First-principles data

crystal; symmetry; method; phonon energy ħω below which 50% of the resistivity ρ(77 K) arises [meV]
ZrHf2N; Cmmm; r2SCAN; 16
AlRh4Mg2Ge; P4/mmm; r2SCAN; 19
V2NbC2; R-3m; r2SCAN; 26